Computed values

[r2SCAN+U] BaMn3(PO4)3 in Imma, no. 74: per-atom electron population of the occupied O(2p) states = 5.1, centre of gravity of the occupied O 2p states with respect to the top of the valence band = -4.11 eV
[r2SCAN] Sc6CuIn2 in P-62m: second-order elastic constant C11 = 130 GPa, second-order elastic constant C12 = 43.8 GPa, second-order elastic constant C13 = 47.1 GPa, second-order elastic constant C33 = 107 GPa, second-order elastic constant C44 = 50.4 GPa
[HISS] RbHgF2Br in P21/m, (110) surface, 3.9 Å film (remark: doubtful: it includes the strain energy of another functional's geometry): surface energy per unit area = 0.1 J/m²
[r2SCAN] Sc4Ag2O in I4/mmm: volume = 19 Å3/atom
[r2SCAN] MgLaNi2Bi2 in P-3m1: volume = 22 Å3/atom
[r2SCAN with HSE06 band edges] 2H-SiC in P63mc, interstitial Si, in the growth that favours it most: defect formation energy with EF halfway between the VBM and CBM = 8.37 eV
[r2SCAN+rVV10] HgIn2ICl in C2/m: per-atom electron population of the occupied Hg(5d) states = 10, centre of gravity of the occupied Hg 5d states with respect to the top of the valence band = -6.49 eV, per-atom electron population of the occupied In(5s) states = 1.8, centre of gravity of the occupied In 5s states with respect to the top of the valence band = -3.57 eV, per-atom electron population of the occupied In(5p) states = 1.2, per-atom electron population of the occupied I(5p) states = 5.2
[r2SCAN+rVV10 shifted to the HSE06 gap] K3ClF2 in Immm, no. 71: refractive index in the long-wavelength limit = 1.46, electronic dielectric constant = 2.13, index of refraction n for 589 nm light = 1.47, long-wavelength Δn = 0.005, 589 nm birefringence = 0.006, Abbe number (νd) = 64
[r2SCAN] magnesium orthostannate in Pbam, no. 55, 600 K: phonon thermal conductivity (κph) = 5.0 W/mK, lattice thermal conductivity without isotope scattering = 5.0 W/mK, lattice thermal conductivity κL for 100 nm grains = 4.1 W/mK, lattice component of thermal diffusivity = 1.4 mm²/s, CV/V = 3.45 MJ/(m³ K), heat-capacity-weighted anharmonic linewidth (% of frequency) = 4.6
[r2SCAN+SOC] Ga3AsTeSe2 in Cm, no. 8 (remark: The undoped crystal's own electrons and holes change the coefficient by 10 μV/K or more up to 10¹⁸ per cm³ at 600 K and up to 10¹⁹ at 900 K, and the second set's often at heavier doping and lower temperature too. Those values, of which some even have their sign reversed, hang on the gap, and on giving electrons and holes the same relaxation time. r2SCAN usually makes a gap too narrow. HSE06 gives these bands a gap of 0.85 eV): 300 K thermoelectric power (TEP) without doping = -377 uV/K, 600 K thermoelectric power (TEP) without doping = -214 uV/K, 900 K thermoelectric power (TEP) without doping = -164 uV/K
[r2SCAN] Ir2Ge5 in C2/c, no. 15: Fermi-level density of states = 0.31 per eV per atom
[rev-vdW-DF2] ordered HfS1.2Te0.8 in P3m1, no. 156: volume = 25 Å3/atom
[r2SCAN] WNi6Au in P4/mmm, no. 123: worst-axis ρ0λ = 53.2 ×10⁻¹⁶ Ω m²
[r2SCAN with HSE06 band edges] yttrium oxytungstate in P212121, no. 19, substitutional niobium on the tungsten site (NbW): zero-phonon line energy E_ZPL for capture of an electron by the defect with charge 0 = 3.74 eV, dFC (electron capture, initial charge state 0) = 1.36 eV, mean energy of the phonons coupled to electron capture by a center of charge 0 = 49 meV, HR factor S, lower limit (e⁻ capture, charge state 0) = 27.6, classical barrier for nonradiative electron capture in the 0 charge state = 1.05 eV, peak emission energy Eem for electron capture at charge 0 (if radiative) = 2.38 eV
[r2SCAN with HSE06 band edges] LaV3O9 in P21/m, no. 11, substitutional chlorine on the oxygen site (Cl(O)), 2e site (0.07, 0.25, 0.35) (remark: further charges may be stable): emission linewidth at 300 K for hole capture by the 0 charge state = 0.64 eV
[r2SCAN] Mg7In6 in R-3m, no. 166: Fermi-level density of states = 0.41 per eV per atom
[r2SCAN+U shifted to the HSE06 gap] PbCo2(HPO4)(PO4)(OH)·H2O in P21/m, no. 11: refractive index in the long-wavelength limit = 1.78, electronic dielectric constant = 3.16, index of refraction n for 589 nm light = 1.80, long-wavelength Δn = 0.025, 589 nm birefringence = 0.027, Abbe number (νd) = 49
[r2SCAN] LiGeNbO5 in Pnma, no. 62: modulus of elasticity in shear = 50.6 GPa, Young's modulus of elasticity = 131 GPa, lateral contraction ratio ν = 0.29, ρ_calc = 4.28 g/cm^3, bulk modulus of elasticity = 102 GPa, elastic anisotropy index Aᵁ = 0.51
[r2SCAN] Sr8In2Al in Immm, no. 71: CIELAB lightness L* = 77, CIELAB a* = -1, CIELAB b* = 5, CIELAB chroma C* = 5
[r2SCAN] OsZr on top of a-HfO2 (remark: a learned potential made the glass; this method failed a lab check: effective work function on HfO₂): Φm,eff = 3.63 eV
[r2SCAN+rVV10] SiB2O5 in P21, no. 4: formation energy from the elements = -2.7 eV per atom
[r2SCAN+rVV10] Sr2C2I in P-1: ⟨V_Bader⟩(Sr) = 19.9 Å3, ⟨V_Bader⟩(C) = 19.5 Å3, ⟨V_Bader⟩(I) = 49.7 Å3
[r2SCAN] Pd9Ti12Se8S16 in R-3m, no. 166: volume = 18 Å3/atom
[r2SCAN shifted to the HSE06 gap] Ag2MgF4 in I4/mmm: refractive index in the long-wavelength limit = 1.63, electronic dielectric constant = 2.65, index of refraction n for 589 nm light = 1.65, long-wavelength Δn = 0.024, 589 nm birefringence = 0.029, Abbe number (νd) = 43